Calculated properties

Formula, Symmetry, Theory, Result
Zn2CuBa2, "C2/m, no. 12", r2SCAN, free-carrier plasma frequency 2.76 eV; root-mean-square Fermi velocity 3.48 ×10⁵ m/s; ρλ 25.0 ×10⁻¹⁶ Ω m²; smallest intraband plasma frequency 2.26 eV; largest intraband plasma frequency 3.03 eV; ρλ along the most favorable axis 22.4 ×10⁻¹⁶ Ω m²
Cu4RhNi, "P4/mmm, no. 123", r2SCAN, free-carrier plasma frequency 6.02 eV; root-mean-square Fermi velocity 5.14 ×10⁵ m/s; ρλ 7.75 ×10⁻¹⁶ Ω m²; smallest intraband plasma frequency 5.22 eV; largest intraband plasma frequency 6.39 eV; ρλ along the most favorable axis 6.67 ×10⁻¹⁶ Ω m²
Pd7CaTe2, "I4/mmm, no. 139", r2SCAN, free-carrier plasma frequency 4.06 eV; root-mean-square Fermi velocity 4.87 ×10⁵ m/s; ρλ 15.5 ×10⁻¹⁶ Ω m²; smallest intraband plasma frequency 4.02 eV; largest intraband plasma frequency 4.07 eV; ρλ along the most favorable axis 14.3 ×10⁻¹⁶ Ω m²
Sn3Sc5Se, "P63/mcm, no. 193", r2SCAN, free-carrier plasma frequency 1.66 eV; root-mean-square Fermi velocity 1.95 ×10⁵ m/s; ρλ 37.4 ×10⁻¹⁶ Ω m²; smallest intraband plasma frequency 1.64 eV; largest intraband plasma frequency 1.71 eV; ρλ along the most favorable axis 31.6 ×10⁻¹⁶ Ω m²
LuHCl, "R-3m, no. 166", r²SCAN+rVV10, free-carrier plasma frequency 1.64 eV; root-mean-square Fermi velocity 3.32 ×10⁵ m/s; ρλ 74.2 ×10⁻¹⁶ Ω m²; smallest intraband plasma frequency 0.41 eV; largest intraband plasma frequency 1.98 eV; ρλ along the most favorable axis 52.1 ×10⁻¹⁶ Ω m²
cubic Laves phase erbium dialuminide, -, r2SCAN, free-carrier plasma frequency 3.87 eV; root-mean-square Fermi velocity 4.21 ×10⁵ m/s; ρλ 15.8 ×10⁻¹⁶ Ω m²
NbZrSb, "Pnma, no. 62", r2SCAN, free-carrier plasma frequency 2.88 eV; root-mean-square Fermi velocity 3.74 ×10⁵ m/s; ρλ 23.9 ×10⁻¹⁶ Ω m²; smallest intraband plasma frequency 2.53 eV; largest intraband plasma frequency 3.10 eV; ρλ along the most favorable axis 20.9 ×10⁻¹⁶ Ω m²
PdNi3TiZr2As4, "Pm, no. 6", r2SCAN, free-carrier plasma frequency 1.16 eV; root-mean-square Fermi velocity 2.27 ×10⁵ m/s; ρλ 92.9 ×10⁻¹⁶ Ω m²; smallest intraband plasma frequency 0.99 eV; largest intraband plasma frequency 1.30 eV; ρλ along the most favorable axis 72.8 ×10⁻¹⁶ Ω m²